{"compound": "a-GeAsTeS (atomic ratio Ge:As:Te:S = 36:28:26:10)", "method": "r²SCAN+rVV10", "remark": "a learned potential made the glass", "density [g/cm³]": 4.99}
{"compound": "Sr2CaPbTe4", "space_group": "P2/m, #10", "system": "+1.5% uniaxial strain along [001]", "method": "r2SCAN", "lowest optical phonon at the zone centre (negative if imaginary) [cm⁻¹]": 41.27, "mean electronic relative permittivity": 7.000, "long-wavelength refractive index (mean over directions)": 2.646}
{"compound": "ErSF", "space_group": "P4/nmm, #129", "method": "HSE06", "electronic permittivity": 5.14, "refractive index": 2.27, "birefringence": 0.280, "reflectance below the gap": 0.150, "electronic polarisability [Å³ per formula unit]": 6.48}
{"compound": "YBeSiN3", "space_group": "Cc", "method": "HSE06", "theoretical least direct gap [eV]": 3.09, "theoretical band gap with spin-orbit coupling [eV]": 2.83}
{"compound": "VTa2NiSi4", "space_group": "Pmm2, #25", "system": "at 3 GPa", "method": "PBEsol", "volume [Å³/atom]": 13.7}
{"compound": "LiTlSrO3", "space_group": "P2_1/m, #11", "method": "r2SCAN", "electrons per atom (filled shells, Tl 6s)": 0.9, "band centre from the valence band top (filled shells, Tl 6s) [eV]": -5.05, "electrons per atom (filled shells, Tl 6p)": 0.8, "band centre from the valence band top (filled shells, Tl 6p) [eV]": -2.48, "electrons per atom (filled shells, O 2p)": 5.2, "band centre from the valence band top (filled shells, O 2p) [eV]": -1.42}
{"compound": "Ni2.25Ag0.75Pt", "space_group": "Pm-3m, #221", "system": "randomly mixed alloy", "method": "r2SCAN", "formation energy [eV/atom]": 0.05}
{"compound": "BaRh6Ge4", "space_group": "P-6m2, #187", "method": "r2SCAN", "interband ε2 (0.5 eV)": 38, "interband ε2 (0.75 eV)": 47, "interband ε2 (1 eV)": 33, "interband ε2 (1.25 eV)": 29, "interband ε2 (1.5 eV)": 28, "interband ε2 (2 eV)": 23}
{"compound": "CoPt7", "space_group": "Fm-3m, #225", "method": "r2SCAN", "largest atomic moment [μB]": 2.37, "magnetisation [T]": 0.44, "size of the spin polarisation at Fermi level [%]": 14, "lead of parallel spins over the best other order [meV per magnetic atom]": 38}
{"compound": "NaGeO6I", "space_group": "P312, #149", "system": "-2% biaxial strain in the (0001) plane", "method": "r2SCAN", "energy relative to the unstrained cell [meV/atom]": 10.93, "mean in-plane stress, positive in tension [GPa]": -7.175}
{"compound": "W3B(0 0 1) slab", "space_group": "Cmcm, #63", "system": "WB termination above W", "method": "r2SCAN", "work function [eV]": 4.31}
{"compound": "(As3S4)(AsF6)", "space_group": "Pbcm, #57", "method": "r²SCAN+rVV10", "magnetic moment [μB/atom]": 0.00}
{"compound": "TiMo2Pt", "space_group": "F-43m, #216", "method": "HSE06", "density of states within about 0.2 eV of the Fermi level [states/eV per atom]": 1.193, "mean Fermi velocity [10⁵ m/s]": 2.778}
{"compound": "VPdNi2Ge2", "space_group": "P4mm", "method": "PBEsol", "lowest optical phonon at the zone centre (negative if imaginary) [cm⁻¹]": 97.82}
{"compound": "Bi2MgF12", "space_group": "P-1", "system": "at 300 K", "method": "r²SCAN+rVV10", "cubic forces at classical thermal displacements percent of harmonic": 19, "four phonon percent of heat carrying phonons scattering": 14, "tunnelling percent of conductivity": 18}
{"compound": "Ca2Ag3Ga4Sn", "space_group": "P-4m2, #115", "method": "r2SCAN", "reflectance (450 nm) [%]": 59, "reflectance (550 nm) [%]": 53, "reflectance (633 nm) [%]": 53, "reflectance (650 nm) [%]": 53}